First-principles data

Q: What does r2SCAN+rVV10 give for Cu15Si4(110) [I-43d] grown on PrAlO3(10-14) [R-3c]?
A: The minimum distance across the interface d_min is 1.91 Å and the interface dipole is 0.566 eV.

Task: estimate the DFT (PBEsol) result for MoNbPd4 (Pmmm).
Answer: longitudinal wave speed cL in a polycrystal 5.700 km/s, shear sound speed (polycrystalline) 2.975 km/s and elastic-constant Debye temperature TD 402.9 K

Task: estimate the r2SCAN with HSE06 band edges result for P on Si's site in Ca2ZrTiSi2O10 (P-1) (remark: further charges may be stable).
Answer: ZPL (h⁺ capture at q = 0) 3.85 eV, lattice relaxation energy for hole capture by the 0 charge state 0.97 eV, mean phonon energy ħω for hole capture at q = 0 86 meV, lower bound on the Huang–Rhys factor S for hole capture in charge state 0 11.3, classical energy barrier for hole capture by multiphonon emission at charge 0 2.12 eV and free-to-bound emission peak (radiative hole capture, initial q = 0) 2.87 eV

Task: estimate the r2SCAN+rVV10 with HSE06 band edges result for the v_P defect in Zn2P2S6 (zinc phosphorus trisulfide) (C2/m).
Answer: PL band width W(300 K) for hole capture by the -3 state 0.28 eV

Task: estimate the DFT (r2SCAN) result for NaAg2 intermetallic (Fd-3m).
Answer: elastic stiffness C11 76.4 GPa, elastic stiffness C12 43.4 GPa and elastic stiffness C44 27.4 GPa

Task: estimate the DFT (r2SCAN) result for Ag2UO2(PO4)2 (C2/m).
Answer: Néel point 82 K, mean-field estimate of the ordering temperature 204 K, Curie–Weiss temperature -209 K, total magnon bandwidth W_mag 122 meV and maximum magnon velocity 64 km/s

Task: estimate the HSE06+SOC result for electron carriers in scheelite-type CaZnF4.
Answer: 900 K Seebeck coefficient when doped to 1e+18 carriers per cubic centimeter -563 uV/K, 900 K Seebeck coefficient when doped to 1e+19 carriers per cubic centimeter -366 uV/K and 900 K Seebeck coefficient when doped to 1e+20 carriers per cubic centimeter -180 uV/K

Q: What does DFT (r2SCAN) give for In2Al2PSb3 (R3m) (-1% biaxial strain in the (0001) plane)?
A: The ε⊥ (normal to the (0001) plane) is 0.546 %.

Q: What does r2SCAN with HSE06 band edges give for the N_O defect in fergusonite lutetium niobate (C2/c) (8f (0.25, 0.03, 0.79))?
A: The 0–0 transition energy for electron capture starting from charge state 0 is 3.43 eV, the reorganization energy for electron capture by the q = 0 defect is 1.10 eV, the mean phonon energy Eph for capture of an electron by the 0 charge state is 57 meV, the lower bound on the Huang–Rhys factor S for electron capture in charge state 0 is 19.2, the classical barrier for nonradiative electron capture in the 0 charge state is 1.23 eV and the luminescence band maximum for radiative capture of an electron by the defect with charge 0 is 2.32 eV.

Task: estimate the DFT (r2SCAN) result for the (010) surface of Hf7MoO16 (P1) (remark: may be polar).
Answer: γ_surf 1.5 J m-2

Q: What does r2SCAN+rVV10 with HSE06 band edges give for Pr2O3(110) [Ia-3] deposited on Mg2Ge(110) [Fm-3m] (remark: 4f levels left out)?
A: The valence band lineup (Pr2O3 measured from Mg2Ge) is -3.72 eV and the conduction band lineup (Pr2O3 measured from Mg2Ge) is 0.90 eV.

Task: estimate the r2SCAN+rVV10 result for Sc(AsF6)F2 (P212121).
Answer: density 3.24 g cm⁻³, decomposition energy ΔEd (compound minus competing phases) -3 meV per atom and E_coh per atom 4.50 eV/atom

Q: What does r2SCAN+rVV10 give for Cs3ThBr7 (Cm)?
A: The V/N is 43 Å3/atom.

Task: estimate the DFT (r2SCAN) result for Ba2Ir4Sn3Sb (P-4m2).
Answer: real relative permittivity (n² − k²) at 633 nm -3.2 and Im(ε) at 633 nm 14

Q: What does hybrid DFT (HSE06) give for KBaCa3Co8GaGe7 (I4mm)?
A: The calculated energy gap is 0.0 eV.

Task: estimate the r2SCAN+rVV10 with HSE06 band edges result for OsAl2(101) [I4/mmm] deposited on MgAl2C2(0001) [P-3m1].
Answer: valence band lineup (OsAl2 measured from MgAl2C2) 0.61 eV and conduction band lineup (OsAl2 measured from MgAl2C2) -0.89 eV

Task: estimate the DFT (r2SCAN) result for TaNb2Ru5 intermetallic (Pbam).
Answer: plasma energy ħω_p 3.34 eV, vF,rms 4.43 ×10⁵ m/s, ρ·λ 20.9 ×10⁻¹⁶ Ω m², minimum plasma frequency 2.64 eV, maximum plasma frequency 3.83 eV and ρλ product along the best axis 16.1 ×10⁻¹⁶ Ω m²

Task: estimate the DFT (r2SCAN) result for Sc3Pd2Au2 intermetallic (C2/m).
Answer: interband contribution to ε2 at 0.5 eV 74, interband contribution to ε2 at 0.75 eV 49, interband contribution to ε2 at 1 eV 40, interband contribution to ε2 at 1.25 eV 20, interband contribution to ε2 at 1.5 eV 16 and interband contribution to ε2 at 2 eV 12

Q: What does r2SCAN+rVV10 give for Ni2Si(001) [Pnma] grown on ScNbO4(110) [P2/c]?
A: The minimum distance across the interface d_min is 1.67 Å and the interface dipole is 0.42 eV.

Task: estimate the HSE06+SOC result for electron carriers in CsClO3 (cesium chlorate) (R3m).
Answer: 300 K Seebeck coefficient when doped to 1e+18 carriers per cubic centimeter -584 uV/K, 300 K Seebeck coefficient when doped to 1e+19 carriers per cubic centimeter -388 uV/K, 300 K Seebeck coefficient when doped to 1e+20 carriers per cubic centimeter -206 uV/K and 300 K Seebeck coefficient when doped to 1e+21 carriers per cubic centimeter -70 uV/K

Task: estimate the DFT (r2SCAN) result for a (001)-oriented Mg6Ge2Si surface (Immm) (half a plane of Mg2Si termination above Mg2Ge).
Answer: surface relaxation Δz of the outer Mg atoms (relative to the slab center, outward positive) -0.12 Å and surface relaxation Δz of the outer Si atoms (relative to the slab center, outward positive) 0.02 Å

Q: What does r2SCAN+D3(BJ) give for TaNb2WS8 (tantalum niobium tungsten sulfide) (P-6m2)?
A: The lattice constant a is 3.288 Å and the lattice parameter c is 24.55 Å.

Q: What does DFT (LDA) give for ordered Sn0.5Ge0.5Se0.25Te0.75 (Cm)?
A: The V/N is 27 Å3/atom.

Q: What does rev-vdW-DF2 give for C2H3CuClN (P21/m)?
A: The calculated energy gap is 2.7 eV.